Compound & Space group & Case & Theory & Remark & Transition level above valence band (0/-1) [eV] & Transition level below conduction band (0/-1) [eV] \\
\hline
LaSb3O9 & Cmcm & magnesium incorporated on the lanthanum sublattice & r2SCAN with HSE06 band edges & further charges may be stable & 0.97 & 2.54 \\